DFT results

We ran r2SCAN+rVV10 with HSE06 band edges on a missing S atom (v_S) in Cd4TeSe2S (space group No. 121) and found that its (2+/0) transition level above the valence band is 0.73 eV and its (2+/0) transition level below the conduction band is 0.82 eV. When Cl incorporated on the O sublattice (Cl_O) in Sn(SeO3)2 (space group No. 14) (reduced coordinates (0.08, 0.06, 0.74), position 4e) is calculated with r2SCAN with HSE06 band edges, the unpaired-electron count n_unp at a net charge of +1 is 0.00, the unpaired-electron count n_unp at a net charge of 0 is 1 and the unpaired-electron count n_unp at a net charge of -1 is 0.00. We ran DFT-r2SCAN on Ga2Al2GeO8 (space group C2/m) and found that its constant-volume specific heat (Cv, 298 K) is 0.559 J g⁻¹ K⁻¹. We ran r2SCAN+rVV10 on the silver gold indium selenide AgAuIn2Se4 (space group No. 121) and found that its calculated band gap with SOC is 0.00 eV. We ran DFT-r2SCAN on the Y-Pt-Ga compound Y3PtGa5 (space group No. 189) and found that its 4d-projected local density of states at the Fermi level per eV per yttrium atom is 0.43, its 5d-projected local density of states at the Fermi level per eV per platinum atom is 0.073, its 4s-projected local density of states at the Fermi level per eV per gallium atom is 0.011 and its 4p-projected local density of states at the Fermi level per eV per gallium atom is 0.11. When the silver bismuth fluoride Ag3BiF7 (space group No. 8) is calculated with r2SCAN shifted to the HSE06 gap, the absorption threshold for vertical transitions at α = 10 μm⁻¹ is 0.78 eV and the photovoltaic efficiency limit of a 0.5 μm film from direct optical transitions is 23.9 %. We ran DFT-r2SCAN on the Mg-Ag-In compound Mg3AgIn4 (space group No. 12) and found that its density of states at the Fermi level is 0.39 per eV per atom. We ran DFT-r2SCAN on the Y-Zn-Al compound Y3Zn9Al2 (space group No. 71) and found that its average net Bader charge per Y atom is 1.63 e, its average net Bader charge per Zn atom is -0.66 e and its average net Bader charge per Al atom is 0.54 e. We ran r2SCAN+rVV10 on Al in dilute solid solution in Sr-Pd-Bi compound SrPdBi (space group No. 62) (remark: it replaces Bi; with a chemical potential of -0.84 eV for the replaced atom) and found that its E_sol relative to the pure solute element is -0.19 eV. We ran DFT-r2SCAN on the Pd-Ag-Au compound PdAg8Au3 (space group No. 10) and found that its ⟨V_Bader⟩(Pd) is 17.2 Å^3, its ⟨V_Bader⟩(Ag) is 16.3 Å^3 and its ⟨V_Bader⟩(Au) is 19.2 Å^3. We ran DFT-r2SCAN on La12Ni6Si (space group Im-3) and found that its superconducting pairing gap is 1.2 meV, its relative spread of the superconducting gap is 27 %, its London magnetic penetration depth is 160 nm, its coherence length is 14 nm, its electronic heat capacity coefficient renormalised by electron-phonon coupling is 110 mJ/(K² mol of formula units) and its D(EF) including both spins is 0.99 per eV per atom. We ran DFT-r2SCAN on the Pd-Pt-Ag compound Pd3Pt3Ag2 (space group No. 12) and found that its palladium 4d occupation number per atom is 9.3, its palladium 4d band centre (filled states only, Fermi level at zero) is -2.36 eV, its platinum 5d occupation number per atom is 9.0, its platinum 5d band centre (filled states only, Fermi level at zero) is -2.88 eV, its silver 4d occupation number per atom is 9.8 and its silver 4d band centre (filled states only, Fermi level at zero) is -4.30 eV. We ran DFT-r2SCAN on the Nb-Fe-Pt compound NbFe2Pt (space group No. 123) and found that its plasma frequency ωp is 4.25 eV, its rms band velocity at the Fermi level is 4.49 ×10⁵ m/s, its figure of merit ρ0λ is 13.4 ×10⁻¹⁶ Ω m², its ωp,min is 4.25 eV, its largest intraband plasma frequency is 4.26 eV and its product of resistivity and electron mean free path along the most favourable axis is 13.2 ×10⁻¹⁶ Ω m². We ran DFT-r2SCAN on the Sr-Zn compound SrZn2 (space group No. 74) and found that its pressure derivative of the highest mode frequency is 5.3 cm-1/GPa, its Gruneisen parameter of the highest phonon mode is 1.40, its lowest Grüneisen parameter among modes from 50 cm-1 upward is 0.9 and its bulk modulus (K) is 39 GPa. We ran DFT-r2SCAN on the zirconium rhodium germanide Zr2RhGe (space group No. 26) and found that its volume per atom is 18.8 Å³/atom. When Ca0.5Pb0.5Hf0.5Sn0.5O3/PbTiO3 on PbTiO3(001) is calculated with a dielectric-dependent hybrid + spin-orbit coupling, the valence band offset (first layer relative to the second layer) is -0.067 eV, the calculated Eg(first layer) is 4.446 eV and the calculated Eg(second layer) is 2.467 eV. When α-Bi2Te3 (uniaxially strained by -3.6% along [1-100]) is calculated with PET-OMat-S+D3(BJ) (machine-learned potential), the softest optical mode frequency at q = 0 (negative if unstable) is 37.06 cm⁻¹. When the calcium gold fluoride CaAu2F8 (space group No. 124) (at T = 300 K) is calculated with DFT-r2SCAN, the median mean free path of heat-carrying phonons is 15 nm, the median heat-carrier speed is 1.6 km s⁻¹ and the median relaxation time of heat-carrying phonons is 10 ps. We ran DFT-r2SCAN on the hafnium iron silicide HfFe2Si2 (space group No. 57) and found that its magnetization M is 0.00 μB per atom. We ran r2SCAN with HSE06 band edges on a missing Fe atom (v_Fe) in molybdenum iron phosphide MoFe2P12 (space group No. 60) (under the most favorable growth conditions for the defect) (remark: further charges may be stable) and found that its E_f(q = 0, EF = E_VBM) is 3.21 eV, its E_f(q = -1, EF = E_VBM) is 3.35 eV and its E_f(q = -2, EF = E_VBM) is 4.17 eV. When a SiO2 (101) [P41212]/CaPtF6 (01-12) junction is calculated with r2SCAN+rVV10, the shortest nearest-neighbor distance across the interface is 1.61 Å. When ZnAlAsSe (space group No. 160) is calculated with DFT-r2SCAN, the total (electronic + ionic) dielectric constant is 10.0. We ran rev-vdW-DF2 on Hf2VS2Se4 (space group No. 156) (constrained to the Hf2TaS2Se4 lattice) and found that its magnetization M is 0.12 μB per atom. When K5CrO4F2 (space group No. 38) is calculated with r2SCAN+U, the volume per atom is 18.7 Å³/atom.